Computed values

Task: estimate the DFT-r2SCAN result for CTi2 (space group P-3m1).
Answer: bulk modulus 144 GPa

Q: What does r²SCAN+U give for Sc3CrO6 (space group R-3)?
A: The electrons per atom (filled shells, Sc 3d) is 1.2, the band centre from the valence band top (filled shells, Sc 3d) is -3.59 eV, the electrons per atom (filled shells, Cr 3d) is 4.1, the band centre from the valence band top (filled shells, Cr 3d) is -2.16 eV, the electrons per atom (filled shells, O 2p) is 5.0 and the band centre from the valence band top (filled shells, O 2p) is -3.19 eV.

Experiment gives TlNO3 (Pnma) a bulk modulus of 23.5 GPa.
Q: What does DFT-PBEsol give for TlNO3 (space group R3m)?
A: The bulk modulus is 18 GPa.

Task: estimate the HSE06+SOC result for holes in C8HCsN4O2 (space group P-1).
Answer: highest power factor over relaxation time (300 K) 10 ×10¹⁰ W/(m K² s), highest power factor over relaxation time (600 K) 17 ×10¹⁰ W/(m K² s) and highest power factor over relaxation time (900 K) 19 ×10¹⁰ W/(m K² s)